First-principles data

Formula  Symmetry  Case  Theory  Remark  Result
SSe2Zn3  Cc  S_Zn, site 4a at 0.02 0.42 0.01  r²SCAN with HSE06 band edges  -  number of unpaired spins in charge state +2 0.00; number of unpaired spins in charge state +1 1; number of unpaired spins in charge state 0 0.00; number of unpaired spins in charge state -1 1; number of unpaired spins in charge state -2 0.00
orthorhombic SiAs2  Pbam  Ge on As's site, site 4h at 0.1 0.61 0.5  r²SCAN+rVV10 with HSE06 band edges  -  ZPL energy for electron capture by the 0 charge state 0.99 eV; lattice reorganization energy λ (e⁻ capture, initial q = 0) 0.25 eV; average phonon energy for electron capture in charge state 0 21 meV; S (Huang–Rhys, lower bound) for e⁻ capture at q = 0 12.1; classical CC-diagram barrier to nonradiative electron trapping by a defect of charge 0 0.55 eV; emission peak energy for radiative electron capture in charge state 0 0.74 eV
CrFe4Rh5  P4/mmm  -  r²SCAN + spin-orbit coupling  -  spin-only saturation magnetization μ₀M_s 1.84 T
BaHgKSb  P4/nmm  -  DFT-PBEsol  -  volume 34.9 A^3/atom
C12H28O4P2PtS4  P-1  -  r²SCAN+rVV10  -  electron effective mass me* along the a direction 2.5 m₀
V3O5F  P-1  -  r²SCAN+U  -  hull distance 35 meV atom⁻¹; mass per unit volume 4.55 g/cm^3
C9H5ClN2O2  P-1  -  r²SCAN+rVV10  -  zz component of the Cl electric-field-gradient tensor in its principal axis system 35.3 ×10²¹ V/m²; EFG asymmetry (Cl) 0.10; magnitude of the Cl quadrupole coupling constant 69.8 MHz; frequency of the uppermost Cl NQR line 35.0 MHz
Au2IrMg3  P4/mmm  -  DFT-PBEsol  -  lowest optical phonon frequency at Γ (imaginary shown as negative) 60.19 1/cm; phonon resistivity ρph perpendicular to c at T = 300 K 8.413 micro-ohm cm; c-axis resistivity due to electron-phonon scattering at 300 K 6.298 micro-ohm cm; electron-phonon mass enhancement parameter λ 0.237; mean free path of electrons at 300 K 17.59 nm
Na2CdSiO4  I-4  -  DFT-r2SCAN  -  zz component of the Cd electric-field-gradient tensor in its principal axis system -1.10 ×10²¹ V/m²; EFG asymmetry (Cd) 0.00; zz component of the Si electric-field-gradient tensor in its principal axis system 0.53 ×10²¹ V/m²; EFG asymmetry (Si) 0.00; zz component of the O electric-field-gradient tensor in its principal axis system 5.42 ×10²¹ V/m²; EFG asymmetry (O) 0.65
Cd3SSnTe3  P3m1  +0.8% biaxial strain in the (11-20) plane  DFT-PBEsol  -  ΔE vs. the undeformed cell 0.460 meV atom⁻¹; mean in-plane stress σ∥ (positive = tensile) 0.368 GPa
Ag2Se4ThTl2  C2/m  -  derived from r²SCAN and from the RPA on the volume (on r²SCAN's orbitals)  -  decrease in size with the random phase approximation 2.9 %
CGe4Sn  I-4m2  -  DFT-PBEsol  without LO-TO splitting  highest-frequency Γ mode without LO–TO splitting 462 1/cm
CsUO3Cl  P21/m  -  DFT-r2SCAN  -  B0 25 GPa
Co2CuIn4  C2/m  on the lattice of Co2CuAl4  DFT-PBEsol  -  near-Fermi-level density of states (DOS, window half-width ≈ 0.2 eV) 0.627 states/eV per atom; spin polarization around the Fermi energy -35.20 %; largest on-site spin moment 0.596 Bohr magnetons
Bi8Se9  R-3m  -  r²SCAN+rVV10  without LO-TO splitting  highest-frequency Γ mode without LO–TO splitting 178 1/cm
Cs2KPaS4  P2/m  -  DFT-HSE06  -  calculated Eg (direct) 2.92 eV; calculated band gap with SOC 2.52 eV; calculated smallest direct gap including spin–orbit coupling (SOC) 2.72 eV
CHf2Sn MAX phase  P6_3/mmc  -  DFT-r2SCAN  -  zz component of the C electric-field-gradient tensor in its principal axis system 0.16 ×10²¹ V/m²; EFG asymmetry (C) 0.00
BaSe3  P-42_1m  -  r²SCAN + spin-orbit coupling  The undoped crystal's own electrons and holes change the coefficient by 10 μV/K or more up to 10¹⁸ per cm³ at 900 K, and the second set's often at heavier doping and lower temperature too. Those values hang on the gap, and on giving electrons and holes the same relaxation time. r2SCAN usually makes a gap too narrow. HSE06 gives these bands a gap of 1.85 eV  intrinsic S at 900 K -404 uV/K
ordered Ta0.75Nb0.25VO5  Pm  -  r²SCAN shifted to the HSE06 gap  -  static refractive index n(0) 2.06; ion-clamped dielectric constant 4.23; index of refraction at 589 nm 2.15; optical anisotropy Δn in the long-wavelength limit 0.021; double refraction for 589 nm light 0.021; Abbe number 16
AuGeSc  P6_3mc  -  DFT-r2SCAN  -  fraction of incident sunlight absorbed by an opaque specimen 49 %; luminous transmittance of a 10 nm thick film 16 %; hyperbolic bandwidth 0.00 eV; absorptive part ε2 of the interband dielectric function averaged from 800 to 2500 nm 18
Br5ClNbRb2  I4mm  -  r²SCAN+rVV10  -  conduction-band effective mass parallel to the ab plane 2.0 m₀; me* along c 1.2 m₀
calcite-type ScBO3  R-3c  -  DFT-r2SCAN  without LO-TO splitting  highest-frequency Γ mode without LO–TO splitting 1235 1/cm
Cu4InSc  F-43m  neutral V_Cu, Cu-rich  DFT-r2SCAN  -  defect formation energy without geometry optimisation 1.36 eV; change in net magnetisation 0.0 Bohr magnetons
Na2Ni(SO4)2·4H2O  P21/c  -  r²SCAN+U shifted to the HSE06 gap  -  direct optical absorption onset E_onset at 1 μm⁻¹ 6.31 eV; calculated absorption onset energy minus bandgap 0.21 eV; direct optical absorption onset E_onset at 10 μm⁻¹ 6.49 eV; α_direct at λ = 589 nm 0.00 per μm; theoretical maximum power conversion efficiency of a 0.5 μm thick solar cell from direct absorption 0.0 %